Calculated properties

r2SCAN+rVV10 predicts that Sr<sub>2</sub>PdBi<sub>2</sub> (space group C2/m) has a ΔE<sub>f</sub> of -0.87 eV/atom.
r2SCAN+rVV10 predicts that C2H6O6P2Pu (space group P21/c) has a ΔE<sub>f</sub> of -1.56 eV/atom.
r2SCAN meta-GGA predicts that NbZnGaAl (space group I-4m2) has a ΔE<sub>f</sub> of -0.31 eV/atom.
DFT (PBEsol) predicts that LaGe<sub>5</sub> (space group Immm) has a ΔE<sub>f</sub> of -0.36 eV/atom.
AM05 gives Zn<sub>2</sub>LuSbO<sub>6</sub> (space group C2/m) (remark: doubtful: it includes the strain energy of another functional's geometry) a ΔE<sub>f</sub> of -1.93 eV/atom.
r2SCAN meta-GGA gives TlZr2AsS2 (space group R-3m) a ΔE<sub>f</sub> of -1.31 eV/atom.
revTPSS gives SrMg<sub>4</sub>Pd (space group Pmma) a ΔE<sub>f</sub> of -0.28 eV/atom.
r2SCAN+rVV10 gives Pt<sub>3</sub>Ag<sub>2</sub>Au<sub>4</sub> (space group C2/m) a ΔE<sub>f</sub> of -0.04 eV/atom.
RPA@r2SCAN gives Rh<sub>5</sub>Pt (space group P-62m) a ΔE<sub>f</sub> of 0.02 eV/atom.
HSE06 hybrid DFT predicts that CdSbTe<sub>2</sub>Cl (space group C2/m) has a ΔE<sub>f</sub> of -0.48 eV/atom.
HSE06 hybrid DFT gives AgIn4 (space group C2/m) a ΔE<sub>f</sub> of 0.01 eV/atom.
r2SCAN+U gives NiCr3(OH)6Cl2 (space group R-3m) a ΔE<sub>f</sub> of -1.40 eV/atom.
r2SCAN+rVV10 predicts that Rb<sub>3</sub>Ca<sub>2</sub>Br<sub>6</sub>F (space group I4/mmm) has a ΔE<sub>f</sub> of -2.37 eV/atom.
r2SCAN meta-GGA gives ZnCdSn<sub>2</sub>O<sub>6</sub> (space group R3) a ΔE<sub>f</sub> of -1.67 eV/atom.
r2SCAN meta-GGA gives YCoO<sub>3</sub> (space group Pnma) a ΔE<sub>f</sub> of -2.61 eV/atom.
r2SCAN+rVV10 gives RbAgCmTe<sub>3</sub> (space group Cmcm) a ΔE<sub>f</sub> of -1.02 eV/atom.
WC predicts that SrRuIrO6 (space group P312) (remark: doubtful: it includes the strain energy of another functional's geometry) has a ΔE<sub>f</sub> of -1.42 eV/atom.
r2SCAN meta-GGA gives SnZn3S2Se2 (space group Cmm2) a ΔE<sub>f</sub> of -0.67 eV/atom.
r2SCAN meta-GGA gives YPt<sub>5</sub>Ga<sub>2</sub> (space group I4/mmm) a ΔE<sub>f</sub> of -0.88 eV/atom.
r2SCAN+U predicts that LiPuO2 (space group P21/c) has a ΔE<sub>f</sub> of -2.92 eV/atom.
r2SCAN meta-GGA predicts that Sc3Rh3Ge2Si (space group P-62m) has a ΔE<sub>f</sub> of -1.12 eV/atom.
r2SCAN meta-GGA predicts that YAgSnS<sub>3</sub> (space group Pnma) has a ΔE<sub>f</sub> of -1.15 eV/atom.
r2SCAN meta-GGA gives W<sub>3</sub>B<sub>2</sub> (space group P4/mbm) a ΔE<sub>f</sub> of -0.28 eV/atom.
DFT (PBEsol) gives Zn2Ga3InO8 (space group R-3m) a ΔE<sub>f</sub> of -1.76 eV/atom.
PET-OMat-S (machine-learned potential) predicts that Al4AsSb3 (space group Pmm2) has a ΔE<sub>f</sub> of -0.21 eV/atom.
r2SCAN meta-GGA predicts that TiMnCu4In2 (space group P4/mmm) has a ΔE<sub>f</sub> of -0.10 eV/atom.
r2SCAN meta-GGA predicts that TaNbN3 (space group R-3) has a ΔE<sub>f</sub> of -1.12 eV/atom.
r2SCAN meta-GGA predicts that BiScSeTe2 (space group R-3m) (remark: doubtful: it includes the strain energy of another functional's geometry) has a ΔE<sub>f</sub> of -0.93 eV/atom.
r2SCAN meta-GGA predicts that Zn<sub>3</sub>N<sub>4</sub>Se (space group Pmn2<sub>1</sub>) has a ΔE<sub>f</sub> of 0.14 eV/atom.
r2SCAN+U+rVV10 predicts that Ag<sub>2</sub>FeI<sub>4</sub> (space group I-42m) has a ΔE<sub>f</sub> of -0.31 eV/atom.
r2SCAN meta-GGA predicts that Fe<sub>6</sub>CN (space group R-3) has a ΔE<sub>f</sub> of 0.09 eV/atom.
r2SCAN meta-GGA gives Na2Mn3PuS6 (space group C2/m) a ΔE<sub>f</sub> of -1.38 eV/atom.